At the r²SCAN + spin-orbit coupling level, Ti4Co5In (#123) shows a magnetocrystalline anisotropy coefficient of -0.23 MJ/m³, a MAE of -0.039 meV per magnetic atom and a spin magnetization of 0.36 T.
According to r2SCAN, eta-Ti3Zn3O has a dω/dP of the highest-frequency phonon of 6.6 cm-1/GPa, a mode gamma of the highest-energy phonon of 1.96, a lowest mode gamma of vibrations at 50 cm-1 or higher of 1.01 and a B of 148 GPa.